crystal	space group	functional	result
triclinic BaPdI4O12	P1	DFT (r2SCAN)	unit-cell volume 304.2 Å³; number of formula units Z 1
orthorhombic Sc2SeO6	P212121	DFT (r2SCAN)	unit-cell volume 398.9 Å³; number of atoms in the cell 36; volume per atom 11.08 Å³
tetragonal Au4Pd4Ge	I4/mmm	PET-OMat-S (machine-learned potential)	unit-cell volume 299.4 Å³; number of formula units Z 2
monoclinic AsTaO4	Cm	DFT (r2SCAN)	unit-cell volume (Z = 2) 168.9 Å³; volume per atom 14.07 Å³
monoclinic Co19Si8B4	C2	DFT (r2SCAN)	unit-cell volume 613.2 Å³; number of atoms in the cell 62
hexagonal MnCrP	P-62m	DFT (r2SCAN)	unit-cell volume (9 atoms) 122.8 Å³
HfZrN2	P4/mmm	PET-MAD-S 1.6 (machine-learned potential)	unit-cell volume (4 atoms) 47.56 Å³
orthorhombic Lu7Cs3Se12	Pnnm	r2SCAN+rVV10	unit-cell volume (Z = 2) 1297 Å³
TlSbP2Se6	P21	r2SCAN+rVV10	unit-cell volume 540.6 Å³; number of formula units Z 2
YPaPt2	Pmn21	DFT (r2SCAN)	unit-cell volume 178.4 Å³; number of formula units Z 2; volume per atom 22.30 Å³
Bi2TeSe	R-3m	r2SCAN+rVV10	unit-cell volume (hexagonal axes) 358.9 Å³; number of atoms in the cell 12
monoclinic Sr2GeO4	P21/c	MACE-MPA-0 (machine-learned potential)	unit-cell volume 432.6 Å³; number of formula units Z 4
trigonal Ta2WS5Te	P3m1	DFT (LDA)	unit-cell volume 167.0 Å³; number of atoms in the cell 9
zinc blende SiGe	-	DFT (r2SCAN)	unit-cell volume 170.5 Å³; number of formula units Z 4; volume per atom 21.32 Å³
YScTa2O8	C2	MACE-MPA-0 (machine-learned potential)	unit-cell volume 288.1 Å³; number of formula units Z 2
LiCaPb	P-6m2	DFT (r2SCAN)	unit-cell volume 231.9 Å³; number of atoms in the cell 9; volume per atom 25.77 Å³
rutile NbO2	-	CHGNet 0.3.0 (machine-learned potential)	unit-cell volume (Z = 2) 73.47 Å³
monoclinic Mn4Sm3SrO12	Pm	PBE+U	unit-cell volume (20 atoms) 238.8 Å³
tetragonal CdCa2NSb	P4/mmm	DFT (PBEsol)	unit-cell volume 104.5 Å³; number of formula units Z 1; volume per atom 20.90 Å³
InBi	P4/nmm	DFT (PBEsol)	unit-cell volume 116.8 Å³; number of formula units Z 2
monoclinic IrLuO4	P21/c	DFT (r2SCAN)	unit-cell volume (24 atoms) 280.1 Å³; volume per atom 11.67 Å³
monoclinic Sn2InAlCu2O8	C2/m	SevenNet-0 (machine-learned potential)	unit-cell volume (28 atoms) 345.3 Å³
monoclinic C10H20F2N2O2Si2	P21/c	r2SCAN+rVV10	unit-cell volume (76 atoms) 683.2 Å³; volume per atom 8.990 Å³
CoNiAl2	Fm-3m	MACE-MPA-0 (machine-learned potential)	unit-cell volume 188.9 Å³; number of formula units Z 4
tetragonal Ru2SrNaO8	I-4	DFT (r2SCAN)	unit-cell volume 339.4 Å³; number of formula units Z 2; volume per atom 14.14 Å³
TaNb2P3	P3m1	PET-MAD-S 1.6 (machine-learned potential)	unit-cell volume 235.7 Å³; number of atoms in the cell 12
delafossite RhCuO2	-	PET-OMAD-S (machine-learned potential)	unit-cell volume (hexagonal axes) 138.1 Å³; number of atoms in the cell 12
trigonal Mn3H4As2O8	P-3	r2SCAN+U+rVV10	unit-cell volume (51 atoms) 612.5 Å³; volume per atom 12.01 Å³
Ca2TiTaO6	I4/m	DFT (PBEsol)	unit-cell volume 234.2 Å³; number of atoms in the cell 20
orthorhombic PbKBr3	Pnma	DFT (r2SCAN)	unit-cell volume 672.8 Å³; number of formula units Z 4
monoclinic BaN6	P21/m	PBE0	unit-cell volume 230.4 Å³; number of atoms in the cell 14
monoclinic ZrO2	P21/c	DFT (r2SCAN)	unit-cell volume 141.7 Å³; number of formula units Z 4